Computed values

[r2SCAN+rVV10] SrMg2As2(0001) (P-3m1) grown on CaMg2As2(0001) (P-3m1), fit 2: separation work = 1.63 J m⁻², minimum distance across the interface d_min = 2.71 Å, interface dipole barrier = -0.0524 eV
[r2SCAN] CaMgNbO4F in C2/c: magnitude of CQ(Mg) = 4.08 MHz, Mg NQR frequency ν_NQR (highest line) = 1.16 MHz, zz component of the Nb electric-field-gradient tensor in its principal axis system = 7.85 ×10²¹ V/m², electric field gradient asymmetry η at the niobium nucleus = 0.81, magnitude of CQ(Nb) = 60.8 MHz, Nb NQR frequency ν_NQR (highest line) = 9.56 MHz
[r2SCAN+rVV10 with HSE06 band edges] AgGaSiSe4 in I-4, F on Se's site, in the growth that favours it most: ΔEf(q = +1) with the Fermi energy at the VBM = 0.22 eV, ΔEf(q = -1) with the Fermi energy at the VBM = 3.07 eV
[r2SCAN] Ga2InAuLa in Imm2: D(E) averaged from about 0.4 eV below to about 0.4 eV above EF = 0.290 states/eV per atom
[HSE06] Au5Pd in Cmmm: formation energy per atom = -0.08 eV per atom
[r2SCAN + SOC] cobalt(III) sulfide (Co2S3) in R-3: net spin magnetization = 0.18 T
[r2SCAN] MgRh3B in Pm-3m: average Bader volume of Mg = 5.6 Å3, average Bader volume of Rh = 18.6 Å3, average Bader volume of B = 6.0 Å3
[MACE-MPA-0 (machine-learned potential)] Pd2ZrLuSb2 in P-3m1: lowest zone-center optical phonon frequency (negative if imaginary) = -31.03 cm⁻¹
[r2SCAN+U+rVV10] ordered Cs0.5K0.5FeI4 in C2/m: net magnetization = 0.00 μ_B/atom
[HSE06+D3] Ti2Ba5N6 in P-1: net magnetization = 0.00 μ_B/atom
[HSE06+D3] Bi2STeCl2 in P3m1, +2% uniaxial deformation along [0001]: lowest zone-center optical phonon frequency (negative if imaginary) = 13.03 cm⁻¹
[r2SCAN+rVV10] ZrSnO3 in R-3c: mass density = 6.23 g cm⁻³, cohesive energy Ec = 6.20 eV per atom